DFT results

Y3Ge2Si(010) [Cmcm, no. 63] by RPBE -> adsorption energy of N by RPBE -0.63 eV
LaBi [Fm-3m], (100) surface by RPBE -> adsorption energy of N by RPBE 0.78 eV